Calculated properties

| Formula | Symmetry | Functional | Result |
|---|---|---|---|
| hexagonal close-packed aluminium | - | EAM (force field) | volume of the conventional unit cell 34.11 Å³; number of atoms in the cell 2 |
| LiHf3B8 | P6/mmm | DFT-r2SCAN | unit-cell volume 117.7 Å³; number of formula units Z 1 |
| YRhAg2 | I4/mmm | DFT-r2SCAN | unit cell volume (Z = 2) 146.2 Å³ |
| NO2SrV | P4mm | DFT-r2SCAN | unit-cell volume (Z = 1) 62.50 Å³ |
| In2B2N3P | Amm2 | DFT-PBEsol | volume of the conventional unit cell (16 atoms) 197.5 Å³ |
| barium titanium selenide | I4/mcm | DFT-PBEsol | volume of the unit cell 493.8 Å³; number of atoms in the cell 20; volume per atom 24.69 Å³ |
| Be4Zn3CdSe8 | P1 | MACE-MPA-0 (machine-learned potential) | unit cell volume 337.6 Å³; number of atoms in the cell 16; volume per atom 21.10 Å³ |
| Be3Pt5 | P4/mmm | DFT-r2SCAN | conventional cell volume (8 atoms) 98.64 Å³; volume per atom 12.33 Å³ |
| AuIn4 | C2/m | PET-OMat-S (machine-learned potential) | cell volume 262.3 Å³; number of formula units Z 2 |
| AgMg4Pd2Rh | R-3m | DFT-r2SCAN | volume of the unit cell (hexagonal axes, Z = 3) 381.4 Å³ |
| GaIn2N3 | Cc | GFN1-xTB (tight binding) | cell volume 375.2 Å³; number of formula units Z 4 |
| La2Mg3Co2 | C2/m | DFT-r2SCAN | cell volume (14 atoms) 329.0 Å³; volume per atom 23.50 Å³ |
| IrRhSnTi | I-4m2 | PET-MAD-S 1.6 (machine-learned potential) | cell volume 125.6 Å³; number of formula units Z 2 |
| BiGaO3 | R3c | r2SCANh | conventional cell volume (hexagonal axes, 30 atoms) 361.5 Å³; volume per atom 12.05 Å³ |
| CuAu-type NiPt | - | DFT-PBEsol | unit cell volume (2 atoms) 25.67 Å³ |
| GeMgO3Zn | P3m1 | DFT-PBEsol | conventional cell volume (Z = 1) 78.59 Å³; volume per atom 13.10 Å³ |